First-principles data

At the HSE06 level, cubic La2O3 (Ia-3, #206) shows a net magnetic moment of 0.00 μB per formula unit. At the r²SCAN+U level, NpAgTlBr6 (P-31c, #163) shows a magnetic moment of 3.00 μB/formula unit. At the PBEsol level, GaNi4Fe2Mn (Amm2, #38) (remark: another spin order may be lower) shows a magnetic moment of 9.84 μB per formula unit. According to optB86b-vdW, Zr3NaTe6 (P-3m1, #164) has a total spin moment of 0.00 μB per formula unit. According to r²SCAN+rVV10, Sn2Al2CuP5 (P3m1, #156) has a total spin moment of 0.00 μB per formula unit. At the r2SCAN level, Mn3FeSi (P213) (remark: the magnetic order is undecided) shows a net magnetisation per formula unit of 0.00 μ_B. At the r2SCAN level, Li2Ga2O(BO3)2 (Ama2) shows a magnetic moment of 0.00 μB/formula unit. According to PBE, SnCuY (P6_3mc, #186) has a magnetic moment per formula unit of 0.00 μB. At the r²SCAN+rVV10 level, VLiI3 (R-3, #148) shows a magnetic moment of 3.0 μB per formula unit. At the r2SCAN level, AgPt5Si (P4/mmm, #123) shows a total spin moment per formula unit of 0.00 μB. According to r²SCAN+rVV10, MgK4As2 (R-3m, #166) has a magnetic moment of 0.00 μB per formula unit. At the HSE06 level, CsRb2MnO4 (I-4) (remark: another spin order may be lower) shows a net moment per formula unit of 2.0 μB.